Simulation summary

When calcium lanthanum gallium oxide (CaLaGaO4) in No. 62 is calculated with r²SCAN, the largest linear electro-optic coefficient is 0.00 pm/V, the maximum n³r is 0.00 pm/V and the maximum n³r/ε with ε along the applied field is 0.00 pm/V.
We ran r2SCAN+U+rVV10 on CdI2-type cobalt dioxide and found that its sliding energy barrier is 1.48 meV/Å².
We ran r2SCAN + SOC on AgPSe3 in No. 12 (remark: The undoped crystal's own electrons and holes change the coefficient by 10 μV/K or more up to 10¹⁹ per cm³ at 900 K, and the second set's often at heavier doping and lower temperature too. Those values hang on the gap, and on giving electrons and holes the same relaxation time. r2SCAN usually makes a gap too narrow. HSE06 gives these bands a gap of 1.53 eV) and found that its intrinsic electrical conductivity divided by the relaxation time at 600 K is 0.0011 ×10¹⁸ per Ω m s and its intrinsic electrical conductivity divided by the relaxation time at 900 K is 0.046 ×10¹⁸ per Ω m s.
We ran r²SCAN on Nb2W7C8O2 in No. 160 (remark: the magnetic order is undecided) and found that its site magnetic moment (max.) is 0.31 Bohr magnetons, its saturation magnetization is 0.00 T, its absolute value of the spin polarization at EF is 1 % and its ferromagnetic stabilization energy relative to the lowest competing magnetic order is 0.0 meV per magnetic atom.